Simulation summary

Formula  Symmetry  Functional  Result  observed
KScSe2  R-3m, rhombohedral  r2SCAN+rVV10  crystal density 3.91 g/cc; formation energy with respect to competing phases -141 meV atom⁻¹; cohesive energy 4.53 eV atom⁻¹  -
Li4SnS4  C2/c, monoclinic  DFT-r2SCAN  crystal density 2.64 g/cc; cohesive energy 3.52 eV atom⁻¹  Li4SnS4 (orthorhombic, Pnma): density 2.552 g/cm³ (X-ray density)
W2NbC3  P-6m2, hexagonal  DFT-PBEsol  crystal density 12.97 g/cc; ⟨dNN⟩ 2.192 Å; a-axis lattice constant 2.935 Å; length of lattice vector c 8.528 Å; average distance from the Nb site to its 6 nearest neighbors 2.259 Å  -
RbNbO3  Pbcm  DFT-r2SCAN  crystal density 4.08 g/cc; formation energy with respect to competing phases 105 meV atom⁻¹; cohesive energy 5.76 eV atom⁻¹  -